DFT-PBEsol gives In2Ga (#12) a conventional cell volume (12 atoms) of 276.5 Å³ and a volume per atom of 23.04 Å³. DFT-r2SCAN predicts that Zr2NbGa (#123) has a conventional cell volume of 78.28 Å³ and a number of formula units Z of 1.